DFT results

SrNbSbO6 [Cm]; MACE-MPA-0+D3(BJ) (machine-learned potential); unit cell volume (Z = 2) 271.5 Å³
monoclinic AsPO₅ [C2/c]; r2SCAN+rVV10; unit cell volume (Z = 4) 294.3 Å³
trigonal NaLiGeS₃ [P3₁]; r2SCAN+rVV10; unit cell volume 399.8 Å³; number of formula units Z 3; volume per atom 22.21 Å³
orthorhombic RbRu₂Ge₂ [Fddd]; DFT-PBE; unit cell volume (40 atoms) 891.0 Å³; volume per atom 22.27 Å³
tetragonal Cs₂AgCuBr₆ [I4/mmm]; DFT-PBEsol; unit cell volume 606.6 Å³; number of atoms in the cell 20
Cd2SeTe [Cm]; bond-order (force field); unit cell volume (16 atoms) 489.9 Å³; volume per atom 30.62 Å³
AgCu2Al [P-6m2]; DFT-r2SCAN; unit cell volume (Z = 1) 55.53 Å³; volume per atom 13.88 Å³
tetragonal Y₂AsSb [P4/mmm]; SevenNet-0 (machine-learned potential); unit cell volume 110.6 Å³; number of formula units Z 1; volume per atom 27.64 Å³
rhombohedral Al₅As₃P₂ [R3m]; DFT-HSE06; unit cell volume (hexagonal axes) 658.2 Å³; number of formula units Z 3; volume per atom 21.94 Å³
triclinic CdHg₄SeS₄ [P1]; DFT-r2SCAN; unit cell volume 266.8 Å³; number of formula units Z 1
trigonal ordered In₀.₅Al₀.₅P [P3m1]; DFT (LDA); unit cell volume (4 atoms) 89.38 Å³
MoNi2Al [Fm-3m]; DFT-PBEsol; unit cell volume 199.4 Å³; number of atoms in the cell 16
PtCu4In [P-6m2]; MACE-MPA-0 (machine-learned potential); unit cell volume (6 atoms) 87.07 Å³
BNH5Br [Cmc21]; DFT (LDA); unit cell volume 302.3 Å³; number of atoms in the cell 32; volume per atom 9.448 Å³
monoclinic In₄GaAs₅ [Cm]; DFT (LDA); unit cell volume 526.0 Å³; number of formula units Z 2
monoclinic K₂Dy₂USe₆ [C2/m]; r2SCAN+rVV10; unit cell volume (22 atoms) 682.9 Å³